Sc$_{3}$OsC$_{4}$ (space group C2/m, #12); HSE06 + spin-orbit coupling; undoped conductivity over relaxation time (best conducting, 300 K) 260 ×10¹⁸ per Ω m s; undoped conductivity over relaxation time (best conducting, 600 K) 260 ×10¹⁸ per Ω m s; undoped conductivity over relaxation time (best conducting, 900 K) 260 ×10¹⁸ per Ω m s; undoped conductivity over relaxation time (second, 300 K) 100 ×10¹⁸ per Ω m s; undoped conductivity over relaxation time (second, 600 K) 98 ×10¹⁸ per Ω m s; undoped conductivity over relaxation time (second, 900 K) 96 ×10¹⁸ per Ω m s
Ca$_{3}$Ga$_{3}$SbSi$_{2}$O$_{14}$ (space group P321, #150); G0W0 with spin-orbit coupling; calculated band gap 6.58 eV